Q: What does r²SCAN give for HgTiMoO₆ (P3)?
A: The basal-plane hole effective mass is 1.3 m₀ and the effective hole mass along the crystallographic c axis is 1.1 m₀.

Task: estimate the r²SCAN result for MgAl₂S₄ (I4̄).
Answer: basal-plane hole effective mass 4.0 m₀ and effective hole mass along the crystallographic c axis 5.3 m₀

Q: What does r2SCAN+U give for RbEuMnO₃ (Cmcm)?
A: The effective hole mass along the crystallographic c axis is 4.2 m₀, the effective mass of holes in the b direction is 8.8 m₀ and the a-axis hole effective mass is 16 m₀.

Q: What does r²SCAN give for CsCaPO₄ (P2₁/m)?
A: The effective mass of holes in the b direction is 9.8 m₀, the effective mass of holes at 3° to the a-axis is 12 m₀ and the hole effective mass at 3° from the normal to the ab plane is 22 m₀.